At the r2SCAN level, MgVO₃ [Cmcm] ((100) biaxial strain, ε = +0.8%) shows a CBM effective mass of 2.32 m_e.

According to r²SCAN+rVV10, Pb3SI3Br [P21/m] has a CBM effective mass of 0.49 m_e.

At the MS2 level, CsRbSn₂O₃ [R-3m] (applied [1-100]–[0001] shear of +3.6%) shows a CBM effective mass of 0.32 m_e.

According to r²SCAN+rVV10, C₁₂H₁₁BrN₂O₂ [P-1] has a CBM effective mass of 3.40 m_e.

At the rev-vdW-DF2 level, Hf2Sn3S4Se6 [P3m1] shows a CBM effective mass of 0.49 m_e.

At the r²SCAN+rVV10 level, BaCaPb [P4/nmm] shows a CBM effective mass of 0.16 m_e.

At the GAM level, Ca₂BiInS₅ [Cmc2₁] shows a CBM effective mass of 0.33 m_e.

According to HSE06+D3(BJ), C₂₂H₈NiO₆S₁₂ [P2₁/c] (at 3 GPa) has a CBM effective mass of 1.59 m_e.

At the r²SCAN+rVV10 level, Ta₂Mo₂O₁₁ [R-3m] shows a CBM effective mass of 0.87 m_e.

According to HSE06, Cs₄Au₂SbP [Amm2] has a CBM effective mass of 0.48 m_e.

According to r2SCAN, Ba2CaCu2ZnO6 [P4/mmm] has a CBM effective mass of 0.90 m_e.

At the r²SCAN+rVV10 level, In(TeO₃)F [P2₁/c] shows a CBM effective mass of 1.40 m_e.

According to r2SCAN, GaOF [P41212] has a CBM effective mass of 0.37 m_e.

At the PBEsol level, RbBiCl₆ [R-3m] shows a CBM effective mass of 0.46 m_e.

At the LDA level, cuprous mercuric iodide [P-42m] (remark: doubtful) shows a CBM effective mass of 0.21 m_e.

At the r²SCAN+U level, NaMn(AsO4)(CO3) [P21] shows a CBM effective mass of 2.00 m_e.